Calculated properties

formula  symmetry  theory  result
trigonal ScAlWO<sub>6</sub>  P-31c  DFT-r2SCAN  unit cell volume 193.2 Å³; number of formula units Z 2
rhombohedral BePb<sub>4</sub>S<sub>5</sub>  R-3m  DFT-HSE06  unit cell volume (hexagonal axes, Z = 3) 701.9 Å³
face-centered cubic palladium  -  DFT-PBE  cell volume 61.18 Å³; number of atoms in the cell 4
SnSb2Se2Te2  R3m  rVV10  cell volume (hexagonal axes) 657.7 Å³; number of atoms in the cell 21; volume per atom 31.32 Å³
tetragonal magnesium germanium arsenide  I-42d  DFT-HSE06  unit cell volume (16 atoms) 395.5 Å³; volume per atom 24.72 Å³
orthorhombic PCl<sub>2</sub>F  Pnma  r2SCAN+D4  volume of the conventional unit cell 398.4 Å³; number of atoms in the cell 16; volume per atom 24.90 Å³
tetragonal niobium phosphide  I4<sub>1</sub>md  DFT-PBEsol  unit cell volume (Z = 4) 124.3 Å³
zinc-blende AlAs  F-43m  DFT-PBEsol  unit-cell volume 182.7 Å³; number of atoms in the cell 8
Fe2Co2NiIrAl2  P-4m2  DFT-r2SCAN  unit-cell volume (Z = 1) 97.76 Å³
hexagonal ZrTaInC  P-6m2  DFT-PBEsol  conventional cell volume (Z = 2) 130.7 Å³; volume per atom 16.34 Å³
GaSbSTe2  Pm  DFT-PBEsol  volume of the unit cell (Z = 2) 282.2 Å³; volume per atom 28.22 Å³
Ba3Au  R-3m  PET-OMAD-S (machine-learned potential)  unit-cell volume (hexagonal axes) 603.0 Å³; number of atoms in the cell 12
Ag7Pb3  C2/m  DFT-HSE06  cell volume (Z = 2) 421.9 Å³
rhombohedral InGaTe<sub>2</sub>  R3m  rVV10  unit-cell volume (hexagonal axes) 821.9 Å³; number of formula units Z 6
hexagonal Cr<sub>2</sub>CF<sub>2</sub>  P6<sub>3</sub>mc  r2SCAN+rVV10  cell volume V 105.8 Å³; number of atoms in the cell 10
rhombohedral Ba<sub>2</sub>Bi<sub>2</sub>NiTe<sub>2</sub>O<sub>12</sub>  R-3  SevenNet-l3i5 (machine-learned potential)  cell volume (hexagonal axes, 57 atoms) 806.6 Å³
orthorhombic carbon  Fmmm  rev-vdW-DF2  unit cell volume 70.33 Å³; number of atoms in the cell 8
h-ScRuSi  -  DFT-r2SCAN  unit cell volume (9 atoms) 138.2 Å³
orthorhombic Ti<sub>2</sub>Mo<sub>5</sub>Co  Pmmm  DFT-r2SCAN  unit-cell volume (Z = 1) 120.5 Å³
monoclinic HfSi<sub>5</sub>N<sub>8</sub>  Pm  MACE-MPA-0 (machine-learned potential)  volume of the unit cell 161.2 Å³; number of atoms in the cell 14
InGa4PSb4  I-4  DFT-PBEsol  unit cell volume 552.2 Å³; number of formula units Z 2
D03 Fe<sub>3</sub>Ga  -  r2SCAN+rVV10  cell volume V (Z = 4) 192.3 Å³
Li2MgI4  Cmmm  DFT-r2SCAN  unit cell volume 431.0 Å³; number of formula units Z 2
ScInN2  Cmmm  DFT-PBE  conventional cell volume 294.4 Å³; number of formula units Z 6